DFT results

| compound | symmetry | system | functional | (-/+) transition level above the valence band [eV] | (-/+) transition level below the conduction band [eV] |
|---|---|---|---|---|---|
| ordered ZnSe0.5S0.5 | R3m | hydrogen interstitial defect | r²SCAN with HSE06 band edges | 1.66 | 0.95 |